Calculated properties

Crystal  Space group  Case  Functional  Remark  Kinetic barrier to dissociation of surface-bound CH4 with the r2SCAN meta-GGA [eV]  r2SCAN E_act for surface dissociation of CH4 (gas-phase initial state) [eV]  TS energy for CH4 bond scission calculated with the r2SCAN meta-GGA [eV]
Sc2Pd3Sn  P-3m1  (11-20) facet  DFT-r2SCAN  on (11−20), C next to Sc, H to Pd and Sc  0.77  0.557  0.56